Task: estimate the DFT (r2SCAN) result for Sr2Cu(PO4)2 (C2/m).
Answer: rms displacement at 298 K (P, a) 0.075 Å, rms displacement at 298 K (P, b) 0.079 Å, rms displacement at 298 K (P, c) 0.083 Å, rms displacement at 298 K (O, a) 0.093 Å, rms displacement at 298 K (O, b) 0.109 Å and rms displacement at 298 K (O, c) 0.109 Å

Task: estimate the DFT (r2SCAN) result for YPd6In (#123).
Answer: states at the Fermi level 0.64 per eV per atom

Task: estimate the r2SCAN + spin-orbit coupling result for free carriers (electrons) in LaBiO3 (#148).
Answer: Seebeck coefficient at 600 K (doping 1e+18 per cm³) -623 μV/K, Seebeck coefficient at 600 K (doping 1e+19 per cm³) -426 μV/K, Seebeck coefficient at 600 K (doping 1e+20 per cm³) -242 μV/K and Seebeck coefficient at 600 K (doping 1e+21 per cm³) -116 μV/K

Q: What does r2SCAN+rVV10 give for the (101) surface of HgBeTe2 (I-42d) (ending in half a plane of Hg over Te)?
A: The mean surface energy is 0.55 J/m², the filled surface states above valence top is 0.39 eV and the mean tensile surface stress averaged over directions is 0.0 N/m.

Q: What does hybrid DFT (HSE06) give for KHSO3 (#2)?
A: The lattice constant a is 4.910 Å, the lattice constant b is 5.748 Å, the lattice constant c is 6.596 Å, the density is 2.338 g/cm³, the mean distance to the nearest neighbour is 1.533 Å and the mean distance from K to its 8 nearest neighbours is 2.950 Å.

Task: estimate the DFT (r2SCAN) result for AuRhSe4 (C2/m).
Answer: electrons per atom (filled shells, Au 5d) 9.5, band centre from the Fermi level (filled shells, Au 5d) -4.25 eV, electrons per atom (filled shells, Rh 4d) 7.9, band centre from the Fermi level (filled shells, Rh 4d) -2.88 eV, electrons per atom (filled shells, Se 4p) 4.2 and band centre from the Fermi level (filled shells, Se 4p) -3.79 eV

Q: What does hybrid DFT (HSE06) give for TaHfMoRh (#99) (on the lattice of TaNbMoRh)?
A: The density of states within about 0.2 eV of the Fermi level is 0.347 states/eV per atom.

Task: estimate the r2SCAN+U result for Sr3Ni2O6 (R-3c).
Answer: highest mode slope 4.6 cm-1/GPa, highest mode Gruneisen parameter 0.99, least Gruneisen parameter of modes from 50 cm-1 0.5 and bulk modulus 128 GPa

Q: What does DFT (r2SCAN) give for Gd3NiAlS7 (#173)?
A: The rms displacement at 298 K (S, c) is 0.088 Å and the rms displacement at 298 K (S, perpendicular to c) is 0.090 Å.

Task: estimate the r2SCAN+rVV10 result for C12H8Ag2FeN8 (#15).
Answer: field gradient Vzz (Fe) 3.68 ×10²¹ V/m² and field gradient's asymmetry (Fe) 0.96

Q: What does DFT (r2SCAN) give for a Re atom occupying an Y lattice site in yttrium disilicide (YSi2) (#191) (25% Re)?
A: The mean distance from the doped site to its 12 nearest neighbours is 2.845 Å and the change in volume per atom is -4.843 %.

Q: What does r2SCAN+rVV10 give for C6H4CaN2O5 (#14)?
A: The electrons per atom (filled shells, C 2p) is 2.4, the band centre from the valence band top (filled shells, C 2p) is -5.57 eV, the electrons per atom (filled shells, O 2p) is 4.8, the band centre from the valence band top (filled shells, O 2p) is -2.89 eV, the electrons per atom (filled shells, N 2p) is 3.6 and the band centre from the valence band top (filled shells, N 2p) is -4.07 eV.

Q: What does r2SCAN+rVV10 shifted to the HSE06 gap give for Rb2Li2SeS (P4mm)?
A: The onset of direct absorption at 1 per μm is 3.72 eV, the theoretical onset above band gap is 0.10 eV, the onset of direct absorption at 10 per μm is 4.22 eV, the direct absorption at 589 nm is 0.00 per μm and the efficiency of an ideal solar cell 0.5 μm thick by direct absorption is 0.5 %.

Q: What does r2SCAN shifted to the HSE06 gap give for CaSbO2Br (#11)?
A: The refractive index at 589 nm (at 28° from a) is 1.96, the refractive index at 589 nm (along b) is 2.06 and the refractive index at 589 nm (at 14° from c) is 2.07.

Task: estimate the r2SCAN+rVV10 result for K6MoBr12 (R-3).
Answer: nearest neighbours (Mo–Br) 2.48 Å and nearest neighbours (K–Br) 3.14 Å

Q: What does r2SCAN + spin-orbit coupling give for BaHfOS2 (#123)?
A: The undoped conductivity over relaxation time (a, 900 K) is 0.0014 ×10¹⁸ per Ω m s and the undoped conductivity over relaxation time (c, 900 K) is 0.00027 ×10¹⁸ per Ω m s.